Simulation summary

Q: What does PBEsol+U give for rhombohedral B₂FeO₆Y in #148 (remark: not the ground state)?
A: The total spin moment is 5.0 μB per formula unit.

Task: estimate the PBEsol result for hexagonal Fe₆In₃LiSb₃ in #187 (remark: another spin order may be lower).
Answer: total spin moment 11.43 μB per formula unit

Task: estimate the optB86b-vdW result for monoclinic FeH₄O₄Pt in #10 (remark: another spin order may be lower).
Answer: total spin moment 2.31 μB per formula unit

Q: What does HSE06 give for orthorhombic CN₄Si₂ in #41?
A: The total spin moment is 0.00 μB per formula unit.

Q: What does r²SCAN give for triclinic CuFO₃Sb in #2?
A: The total spin moment is 0.00 μB per formula unit.

Q: What does r²SCAN give for orthorhombic Ba₃HfO₅ in #25?
A: The total spin moment is 0.00 μB per formula unit.

Q: What does rMGGAC give for VPtSe4 in C2/m (remark: another spin order may be lower)?
A: The total spin moment is 1.23 μB per formula unit.

Q: What does r²SCAN give for hexagonal Hf₅OSn₃ in #193?
A: The total spin moment is 0.00 μB per formula unit.

Q: What does r²SCAN give for Co2VGa in Fm-3m?
A: The total spin moment is 2.0 μB per formula unit.

Q: What does PBEsol give for hexagonal CoFe₆Pt in #187 (remark: not the ground state)?
A: The total spin moment is 17.62 μB per formula unit.

Task: estimate the r²SCAN result for tetragonal Nb₃O₂₀V₅ in #75.
Answer: total spin moment 0.00 μB per formula unit

Task: estimate the PBEsol result for trigonal Fe₂O₉SnSr₃ in #164.
Answer: total spin moment 7.37 μB per formula unit